First-principles data

KZn2(BO3)Cl2 in R32 by r2SCAN shifted to the HSE06 gap -> n$_{∞}$ 1.55, optical dielectric constant 2.40, RI at 589 nm 1.56, birefringence in the long-wavelength limit 0.017, double refraction for 589 nm light 0.019, Abbe number (ν$_{d}$) 54